First-principles data

r2SCAN meta-GGA predicts that tetragonal Cd₄STe₃ (space group I-42m, tetragonal) has a unit cell volume of 520.2 Å³ and a number of formula units Z of 2.

r2SCAN meta-GGA gives hexagonal Cu₃Sn (space group P6₃/mmc, hexagonal) a conventional cell volume of 112.3 Å³ and a number of atoms in the cell of 8.

DFT (PBEsol) gives Ti3CrSi4 (space group R-3m) a unit cell volume (hexagonal axes, 24 atoms) of 342.5 Å³.

r2SCAN meta-GGA predicts that orthorhombic ordered Mg₀.₁₂₅Hg₀.₁₂₅Zn₀.₇₅S₀.₅Se₀.₅ (space group Fmm2, orthorhombic) has a cell volume V (64 atoms) of 1423 Å³.

PET-OMAD-S+D3(BJ) (machine-learned potential) predicts that Na3BaCa2Sb2Bi (space group Amm2) has a cell volume V (Z = 2) of 514.6 Å³ and a volume per atom of 28.59 Å³.

PET-OMat-S (machine-learned potential) predicts that orthorhombic Hf₅Co (space group Cmmm, orthorhombic) has a unit-cell volume (12 atoms) of 240.7 Å³.

PET-OMat-S (machine-learned potential) predicts that orthorhombic CsK₄Cl₅ (space group Immm, orthorhombic) has a unit cell volume of 701.2 Å³ and a number of formula units Z of 2.

DFT (PBEsol) gives orthorhombic ordered Mg₀.₂₅Zn₀.₇₅O (space group Pmmm, orthorhombic) a unit cell volume of 77.28 Å³ and a number of atoms in the cell of 8.

r2SCAN meta-GGA gives cubic YInF₆ (space group Fm-3m, cubic) a unit cell volume (Z = 4) of 611.5 Å³.

DFT (PBEsol) predicts that Sn4C2TeSe (space group P-6m2) has a volume of the conventional unit cell (8 atoms) of 158.7 Å³.

DFT (PBEsol) gives tetragonal Lu₂NbVO₈ (space group I-4, tetragonal) a volume of the conventional unit cell of 275.9 Å³ and a number of atoms in the cell of 24.

r2SCAN meta-GGA predicts that rhombohedral BeTiO₃ (beryllium titanate) (space group R-3c, rhombohedral) has a conventional cell volume (hexagonal axes, 30 atoms) of 270.9 Å³.